Simulation summary

r²SCAN+rVV10 with HSE06 band edges predicts that a V<sub>Se</sub> center in K<sub>2</sub>AgAs<sub>3</sub>Se<sub>6</sub> in P2<sub>1</sub>/c (reduced coordinates (0.09, 0.22, 0.06), position 4e) (remark: further charges may be stable) has a (+1/0) donor level above the valence band of 0.69 eV and a donor ionization energy (+1/0) of 1.45 eV.

r²SCAN+rVV10 gives C15H10Br2ClHgN3O in P-1 a V<sub>zz</sub>(O) of -15.4 ×10²¹ V/m², a magnitude of the O quadrupole coupling constant of 9.51 MHz, an O NQR frequency ν<sub>NQR</sub> (highest line) of 2.84 MHz, a V<sub>zz</sub>(Cl) of 34.6 ×10²¹ V/m² and a η<sub>Q</sub>(Cl) of 0.11.

DFT (r2SCAN) predicts that Sr<sub>2</sub>Pd<sub>4</sub>Zn<sub>3</sub>Sn in P-4m2 has a plasma energy of 4.50 eV, a root-mean-square Fermi velocity of 6.46 ×10⁵ m/s, a ρ·λ of 16.3 ×10⁻¹⁶ Ω m², a ħω_p,min of 3.66 eV, a ħω_p (max) of 4.87 eV and a resistivity × MFP along the best axis of 13.9 ×10⁻¹⁶ Ω m².

r²SCAN+U+rVV10 predicts that TlNiInBr<sub>6</sub> in P312 has a V<sub>zz</sub>(Tl) of -5.84 ×10²¹ V/m², a η<sub>Q</sub>(Tl) of 0.00, a V<sub>zz</sub>(Ni) of 0.25 ×10²¹ V/m², a η<sub>Q</sub>(Ni) of 0.02, a magnitude of the Ni quadrupole coupling constant of 0.964 MHz and a Ni NQR frequency ν<sub>NQR</sub> (highest line) of 0.482 MHz.

DFT (r2SCAN) predicts that Ba<sub>3</sub>CaIr<sub>2</sub>O<sub>9</sub> in P6<sub>3</sub>/mmc has a mean atomic volume of 14.6 Å3/atom.

DFT (r2SCAN) gives YAgZn<sub>3</sub> in Cmcm a G of 15.7 GPa, a Young's modulus of 44.3 GPa, a Poisson's ratio ν of 0.41, a mass density of 7.01 g/cc, a bulk modulus B of 86.2 GPa and an elastic anisotropy (universal index) of 4.4.

DFT (r2SCAN) gives LuFe<sub>2</sub>Co in R-3m a G of 70 GPa and a Young's modulus of 178 GPa.

PET-MAD-S 1.6 (machine-learned potential) gives Ga7P2As3Sb2 in R3m a bulk modulus B of 62 GPa.

DFT (r2SCAN) predicts that AsPO<sub>5</sub> in P2<sub>1</sub>2<sub>1</sub>2<sub>1</sub> has an electronic contribution to the dielectric constant of 3.10.

SevenNet-0 (machine-learned potential) gives Cd<sub>2</sub>ZnO<sub>3</sub> in Cc a bulk modulus B of 105 GPa.

DFT (r2SCAN) gives SrCa<sub>2</sub>Pd<sub>8</sub>Pt in R-3m an absorptive part of the interband relative permittivity at 0.5 eV of 62, an absorptive part of the interband relative permittivity at 0.75 eV of 48, an absorptive part of the interband relative permittivity at 1 eV of 52, an absorptive part of the interband relative permittivity at 1.25 eV of 35, an absorptive part of the interband relative permittivity at 1.5 eV of 23 and an absorptive part of the interband relative permittivity at 2 eV of 20.

DFT (r2SCAN) gives the Zr<sub>3</sub>Ni<sub>4</sub>Ge<sub>4</sub> (011) surface in Immm (NM calculation) a work function Φ of 4.02 eV.

DFT (r2SCAN) gives Fe<sub>2</sub>RuPt<sub>8</sub> in C2/m a maximum ρλ over the transport axes of 19.0 ×10⁻¹⁶ Ω m² and a degree of spin polarization of the current of 40 %.

DFT (r2SCAN) gives Ag<sub>2</sub>CuAsO<sub>4</sub> in P1 a nearest-neighbour As–O distance of 1.69 Å, a nearest-neighbour Cu–O distance of 1.90 Å and a nearest-neighbour Ag–O distance of 2.35 Å.

DFT (r2SCAN) gives alpha-BaZrF<sub>6</sub> a first-order pressure coefficient of the electronic gap of -20.4 meV/GPa, a computed bandgap volume deformation potential α<sub>V</sub> of 1.06 eV, a computed change in the smallest direct energy gap per unit volumetric strain of 0.26 eV and a bulk modulus B of 51.8 GPa.

DFT (r2SCAN) predicts that Sm<sub>2</sub>Rh<sub>3</sub>Ge in R-3m has a ΔH<sub>f</sub> of -0.91 eV per atom.